Calculations on K2ZnZrS4 in Cm (elements: metals) with r2SCAN yield a formation energy E_f of the most favorable swap defect between two different elements of 1.75 eV. With r2SCAN, we obtain for silver(I) hexafluoroantimonate in No. 132 a calculated min. direct gap (incl. SOC) of 2.25 eV. Calculations on Sc3VO7 in No. 20 with r2SCAN yield a pressure derivative of the band gap of -3.7 meV/GPa, a calculated band gap volume deformation potential of 0.63 eV, a calculated hydrostatic deformation potential of the lowest direct gap (dE/d ln V) of -1.67 eV and an inverse volume compressibility of 172 GPa. With r2SCAN, we obtain for Li2SrCaSb2 in No. 164 an electronic band gap at the r2SCAN level without SOC of 0.81 eV. With r2SCAN, we obtain for ZrSnSi2O8 in No. 82 (-1.5% (001) biaxial strain) a median of the optical transition energies of 10.56 eV, an energy difference ΔE with respect to the unstrained lattice of 7.046 meV/atom and a mean biaxial stress (tension positive) of -7.461 GPa. With r²SCAN+rVV10, we obtain for the InGaAs2 (001) [zincblende (100)]/GaAs (100) interface, fit 2 an interfacial work of separation of 2.15 J/m^2, a minimum atom–atom distance between film and substrate of 2.44 Å and an interface dipole Δ of -0.409 eV. Calculations on K4AgBr6 in P4/mnc with r²SCAN+rVV10 yield a dNN(Ag–Br) of 2.60 Å and a dNN(K–Br) of 3.23 Å. With HSE12, we obtain for Sr2RuFeSe6 in C2/m (remark: not the ground state) a total magnetic moment per atom of 0.47 μB per atom.